Simulation summary

[r2SCAN+rVV10] Pm-3m Ti3AlN(110) on Fddd Sc2Te3(001) (remark: this method failed a lab check: work of separation): work per unit area to separate the interface into two free surfaces = 2.33 J m-2